{"formula": "gallium carbide (Ga4C)", "sg": "#215", "xc": "PET-OMAD-S (machine-learned potential)", "unit cell volume (Z = 1) [Å³]": 77.30}
{"formula": "Mg4NbPN6", "sg": "Cm", "xc": "PET-OMAD-S (machine-learned potential)", "unit cell volume [Å³]": 289.4, "number of atoms in the cell": 24}
{"formula": "antiperovskite Sc3InC", "xc": "PET-OMAD-S (machine-learned potential)", "unit cell volume (5 atoms) [Å³]": 91.26, "volume per atom [Å³]": 18.25}
{"formula": "B2O2S", "sg": "#141", "xc": "r2SCAN+rVV10", "cell volume (Z = 8) [Å³]": 774.8}
{"formula": "CdSnO3 (cadmium metastannate)", "sg": "#62", "xc": "DFT-HSE06", "unit-cell volume (Z = 4) [Å³]": 241.4}
{"formula": "scandium copper arsenide (ScCuAs2)", "sg": "#129", "xc": "DFT-r2SCAN", "conventional cell volume (8 atoms) [Å³]": 135.0, "volume per atom [Å³]": 16.88}
{"formula": "RbBe2(BO3)F2 (rubidium beryllium borate fluoride)", "sg": "#155", "xc": "DFT-r2SCAN", "unit cell volume (hexagonal axes) [Å³]": 337.5, "number of formula units Z": 3}
{"formula": "SrP5", "sg": "P21", "xc": "DFT-r2SCAN", "unit cell volume (Z = 4) [Å³]": 556.8}
{"formula": "TiVCo2", "sg": "P3m1", "xc": "DFT-PBEsol", "conventional cell volume (12 atoms) [Å³]": 145.4}
{"formula": "In6As5P", "sg": "Cm", "xc": "PET-OMat-S (machine-learned potential)", "volume of the unit cell [Å³]": 698.7, "number of atoms in the cell": 24}
{"formula": "RbCuS2", "sg": "Cmcm", "xc": "DFT-r2SCAN", "unit cell volume [Å³]": 512.2, "number of atoms in the cell": 16}
{"formula": "Ni2ZnGa intermetallic", "sg": "#25", "xc": "DFT-PBE", "unit cell volume (Z = 3) [Å³]": 147.3}
{"formula": "neodymium manganese nitride (NdMnN2)", "sg": "#59", "xc": "DFT-r2SCAN", "unit cell volume (Z = 2) [Å³]": 103.0}
{"formula": "V4C3", "sg": "R-3m", "xc": "HSE12+SOC", "cell volume (hexagonal axes) [Å³]": 197.5, "number of formula units Z": 3}
{"formula": "InGaAl2SbAs3", "sg": "#8", "xc": "mBEEF", "unit cell volume [Å³]": 411.8, "number of formula units Z": 2}
{"formula": "barium zirconium tin oxide (Ba2ZrSnO6)", "sg": "#123", "xc": "DFT-PBE", "conventional cell volume [Å³]": 148.8, "number of formula units Z": 1}
{"formula": "CdSiN2", "sg": "R3m", "xc": "PET-OMat-S+D3(BJ) (machine-learned potential)", "volume of the conventional unit cell (hexagonal axes) [Å³]": 146.1, "number of formula units Z": 3, "volume per atom [Å³]": 12.17}
{"formula": "VRuPt intermetallic", "sg": "#65", "xc": "DFT-r2SCAN", "unit cell volume [Å³]": 167.4, "number of formula units Z": 4}
{"formula": "ThPdSn intermetallic", "sg": "#216", "xc": "DFT-r2SCAN", "unit cell volume [Å³]": 311.5, "number of atoms in the cell": 12, "volume per atom [Å³]": 25.96}
{"formula": "Pt2CoGa intermetallic", "sg": "#139", "xc": "DFT-r2SCAN", "unit-cell volume [Å³]": 111.6, "number of atoms in the cell": 8}
{"formula": "ZnCd2Hg3S3Te3", "sg": "#8", "xc": "DFT-PBEsol", "unit cell volume (24 atoms) [Å³]": 683.5}
{"formula": "calcium indium iodide (CaIn2I4)", "sg": "#62", "xc": "DFT-r2SCAN", "conventional cell volume (28 atoms) [Å³]": 1121}
{"formula": "C9H7CrO3", "sg": "#2", "xc": "r2SCAN+rVV10", "unit cell volume (40 atoms) [Å³]": 410.8, "volume per atom [Å³]": 10.27}
{"formula": "LuIr2", "sg": "Fd-3m", "xc": "SCAN", "unit cell volume [Å³]": 405.1, "number of formula units Z": 8}
{"formula": "In3GaSb4", "sg": "Fmm2", "xc": "PBEsol+D3", "volume of the conventional unit cell [Å³]": 1054, "number of formula units Z": 4, "volume per atom [Å³]": 32.93}
{"formula": "Si2(CN2)N2", "sg": "#5", "xc": "r2SCAN+rVV10", "volume of the conventional unit cell [Å³]": 355.6, "number of formula units Z": 4}
{"formula": "hafnium tungsten silicide (Hf6WSi)", "sg": "#200", "xc": "DFT-HSE06", "unit cell volume [Å³]": 162.5, "number of formula units Z": 1}
{"formula": "SrPt intermetallic", "sg": "#63", "xc": "DFT-r2SCAN", "unit-cell volume (8 atoms) [Å³]": 211.4}
{"formula": "magnesium lanthanum aluminum oxide (MgLaAlO4)", "sg": "#107", "xc": "DFT-r2SCAN", "cell volume (14 atoms) [Å³]": 167.9}
{"formula": "orthorhombic SrCuO2", "xc": "DFT-r2SCAN", "volume of the unit cell [Å³]": 228.0, "number of atoms in the cell": 16, "volume per atom [Å³]": 14.25}
{"formula": "AgCuAl2 intermetallic", "sg": "#187", "xc": "r2SCAN+rVV10", "cell volume V (Z = 1) [Å³]": 58.89}
{"formula": "barium strontium gold phosphide (BaSrAuP)", "sg": "#216", "xc": "TM", "cell volume V [Å³]": 445.0, "number of formula units Z": 4, "volume per atom [Å³]": 27.81}